First-principles data

Task: estimate the r2SCAN+U result for the (0 1 0) ScNiLa$_{2}$O$_{6}$ surface (space group P2$_{1}$/c) (terminated by O over O and La$_{2}$NiScO$_{2}$).
Answer: surface energy 1.29 J/m2

Q: What does r²SCAN give for Y3NiPt2Pb3 (space group P-62m)?
A: The plasma frequency is 3.36 eV, the rms Fermi velocity is 4.76 ×10⁵ m/s, the resistivity times mean free path is 22.0 ×10⁻¹⁶ Ω m², the lowest plasma frequency is 2.23 eV, the highest plasma frequency is 4.90 eV and the resistivity times mean free path along best axis is 11.0 ×10⁻¹⁶ Ω m².

Task: estimate the r2SCAN + SOC result for KAuS$_{2}$O$_{8}$ (space group C2/c) (remark: The holes are so heavy that they may hop rather than move in bands, which the calculation assumes).
Answer: undoped Seebeck coefficient (second, 900 K) 555 μV/K and undoped Seebeck coefficient (third, 900 K) 475 μV/K

Q: What does GGA-PBEsol give for Rb3KSe2 (space group P-4m2)?
A: The lowest optical phonon at the zone centre (negative if imaginary) is 52.00 cm⁻¹, the mean electronic relative permittivity is 3.401 and the long-wavelength refractive index (mean over directions) is 1.844.

Q: What does HISS give for OsS$_{2}$Cl$_{12}$ (space group C2/m) (lattice parameters set to OsS$_{2}$Br$_{12}$ values)?
A: The net magnetic moment is 0.13 μB/atom.

Q: What does r2SCAN+rVV10 give for NdSbSe (space group Pnma)?
A: The formation energy is -1.53 eV/atom.

Q: What does r2SCAN+U give for CuMgV2O7 (space group P2/c)?
A: The largest atomic moment is 0.66 μB, the magnetisation is 0.00 T and the lead of parallel spins over the best other order is -7 meV per magnetic atom.

Q: What does r²SCAN give for InB$_{5}$O$_{10}$H$_{2}$ (space group C2)?
A: The nearest neighbours (H–O) is 1.06 Å, the nearest neighbours (B–O) is 1.44 Å and the nearest neighbours (In–O) is 2.15 Å.

Task: estimate the r2SCAN shifted to the HSE06 gap result for AgCs$_{3}$Si$_{4}$ (space group Pmmn).
Answer: refractive index at 589 nm (along a) 2.96, refractive index at 589 nm (along b) 3.01 and refractive index at 589 nm (along c) 3.70

Task: estimate the HSE result for PdNiCuO$_{4}$ (space group Imma).
Answer: sizes of the largest moments within atomic spheres (Ni) 1.65 μB and sizes of the largest moments within atomic spheres (Cu) 0.70 μB

Task: estimate the r²SCAN result for Zr$_{2}$Hf$_{2}$CN$_{3}$ (space group R-3m).
Answer: width of the hyperbolic range of photon energy 0.00 eV, chroma C* 55, lightness L* 89, redness a* -2, yellowness b* 55 and least plasma energy over polarisations 6.62 eV

Task: estimate the TM result for wurtzite AlN (space group P63mc) (+1.5% shear strain between [1-100] and [11-20]).
Answer: mean electron effective mass 0.30 m_e

Q: What does HSE give for the (2 1 1) Cu$_{2}$LuO$_{4}$ surface (space group I4$_{1}$/a) (terminated by Cu over O, from the bulk band edges)?
A: The surface ionization energy is 5.15 eV.

Q: What does SevenNet-l3i5 (machine-learned potential) give for NbNiSi3 (space group Cmmm) (+0.8% uniaxial strain along [001])?
A: The volume is 14.3 Å³/atom.

Q: What does r2SCAN+rVV10 give for the Pt$_{2}$B(0001) [P6$_{3}$/mmc]/CaZnF$_{4}$(101) [I4$_{1}$/a] interface (remark: this method failed a lab check: work of separation)?
A: The work of separation is 1.10 J/m².

Task: estimate the r²SCAN result for HfTiNb3 (space group Cmcm).
Answer: mean Bader basin volume (Hf) 17.5 Å³, mean Bader basin volume (Ti) 12.7 Å³ and mean Bader basin volume (Nb) 21.0 Å³

Task: estimate the GGA-PBEsol result for TiRb$_{2}$Cl$_{2}$Br$_{4}$ (space group C2/m) (remark: doubtful).
Answer: mean electron effective mass 2.09 m_e

Q: What does r²SCAN give for Ta$_{3}$ZrBe$_{8}$ (space group Fmmm)?
A: The density is 8.242 g/cm³, the mean distance to the nearest neighbour is 2.260 Å, the lattice constant a is 6.106 Å, the lattice constant b is 7.339 Å, the lattice constant c is 12.70 Å and the mean distance from the Zr site to its 12 nearest neighbours is 2.636 Å.

Q: What does r2SCAN+rVV10 give for the NdMg$_{2}$(110) [Fd-3m]/HfO$_{2}$(110) [Pca2$_{1}$] interface?
A: The shortest distance across is 2.02 Å and the interface dipole is 0.77 eV.

Q: What does r²SCAN give for the (11-20) surface of magnesium zirconium trioxide (MgZrO$_{3}$) (space group R3c) (terminated by O over 2 O, from the bulk band edges)?
A: The surface electron affinity is 2.26 eV.

Q: What does r²SCAN give for BiSrSbO$_{6}$ (space group P-31c)?
A: The electron Frohlich coupling is 2.02, the electron polaron binding is 109 meV, the electron polaron mass is 0.72 m_e, the hole Frohlich coupling is 5.93 and the mean longitudinal polar phonon is 53 meV.

Q: What does r²SCAN give for AlInMgS$_{4}$ (space group I-4) (remark: signs depend on the cell's orientation)?
A: The ions' part of the Pockels coefficient (r41) is -0.71 pm/V, the ions' part of the Pockels coefficient (r63) is -0.10 pm/V, the ions' part of the Pockels coefficient (r51) is -0.28 pm/V and the ions' part of the Pockels coefficient (r13) is 0.02 pm/V.

Q: What does r2SCAN+rVV10 give for InRhCa$_{2}$ (space group Cm)?
A: The unscreened plasma energy of free electrons is 3.73 eV, the least unscreened plasma energy over polarisations is 2.45 eV, the lowest plasmon is 10.55 eV, the plasmonic quality −ε1/ε2 at 633 nm is 0.08, the sunlight absorbed by an opaque piece is 46 % and the daylight through a 10 nm film is 35 %.

Task: estimate the MACE-MPA-0 (machine-learned potential) result for Al$_{3}$Ga$_{2}$N$_{5}$ (space group R3m).
Answer: lowest optical phonon at the zone centre (negative if imaginary) 91.56 cm⁻¹

Task: estimate the r2SCAN+rVV10 result for RuAl(110) on LiCl(001) (rock salt structure).
Answer: spacing 2.77 Å

Q: What does mBJ give for a Sc substitutional on Ta in M-yttrium orthotantalate (1-in-4 replacement)?
A: The net spin moment of the cell is 2 μB and the largest spin moment on one atom is 0.756 μB.

Q: What does r²SCAN give for AlRhFeMn (space group P-4m2)?
A: The site moments (Fe) is 2.35 μB and the site moments (Rh) is 0.06 μB.

Q: What does HSE give for Ti$_{4}$C$_{2}$PSe (space group P-6m2)?
A: The bulk modulus is 195 GPa.

Q: What does r2SCAN + SOC give for holes in lead diselenide (PbSe$_{2}$) (space group I4/mcm) (remark: The undoped crystal's own electrons and holes change the coefficient by 10 μV/K or more up to 10²⁰ per cm³ at 300 K, up to 10²⁰ at 600 K and up to 10²⁰ at 900 K, and the second set's often at heavier doping and lower temperature too. Those values, of which some even have their sign reversed, hang on the overlap, and on giving electrons and holes the same relaxation time. r2SCAN can close a real gap. HSE06 gives these bands no gap)?
A: The highest power factor over relaxation time (with a coefficient of at least 100 microvolt per K, 600 K) is 19 ×10¹⁰ W/(m K² s) and the highest power factor over relaxation time (with a coefficient of at least 100 microvolt per K, 900 K) is 37 ×10¹⁰ W/(m K² s).

Q: What does r²SCAN give for YPd2Al3 (space group P6/mmm)?
A: The shear modulus is 72.1 GPa, the Young's modulus is 181 GPa, the Poisson ratio is 0.26, the density is 6.07 g/cm³, the hydrostatic bulk modulus is 123 GPa and the universal anisotropy index is 0.05.

Task: estimate the r²SCAN result for Cs3SbO4 (space group Imm2) (remark: doubtful: two programs disagree under PBEsol).
Answer: volume 26.5 Å³/atom

Task: estimate the r²SCAN result for Zr$_{4}$HfScSi$_{4}$ (space group P4/m).
Answer: states at the Fermi level per eV per atom of its element (Sc 3d) 0.94, states at the Fermi level per eV per atom of its element (Hf 5d) 0.92, states at the Fermi level per eV per atom of its element (Zr 4d) 0.80 and states at the Fermi level per eV per atom of its element (Si 3p) 0.088